Q: What does PBE0 give for Nb3Br8 in R-3m?
A: The unit cell volume (hexagonal axes) is 1914 Å³ and the number of formula units Z is 6.

Q: What does rev-vdW-DF2 give for rhombohedral B₃N₂Sb in R32?
A: The unit cell volume (hexagonal axes, Z = 6) is 526.1 Å³.

Task: estimate the GGA-PBEsol result for tetragonal Co₂Pt₂Ni₃Al₇ in P4/mmm.
Answer: volume of the conventional unit cell 172.5 Å³ and number of formula units Z 1

Task: estimate the PET-MAD-S 1.6 (machine-learned potential) result for orthorhombic V₂Pd in Fmmm (remark: doubtful: it relaxed to a cell whose proportions differ from the given one's by over 8%).
Answer: volume of the conventional unit cell 164.9 Å³, number of formula units Z 4 and volume per atom 13.74 Å³

Q: What does r2SCAN meta-GGA give for ScMn2Pd9 in P4/mmm?
A: The unit-cell volume (Z = 1) is 181.6 Å³ and the volume per atom is 15.13 Å³.

Task: estimate the r2SCAN meta-GGA result for cubic La₄Rh₃ in I-43d.
Answer: cell volume V (Z = 4) 725.7 Å³

Q: What does r²SCAN+rVV10 give for cubic MnCuCoAl in F-43m?
A: The conventional cell volume is 197.5 Å³ and the number of formula units Z is 4.

Task: estimate the r2SCAN meta-GGA result for CaCN2 in R-3m.
Answer: unit cell volume (hexagonal axes) 173.8 Å³ and number of atoms in the cell 12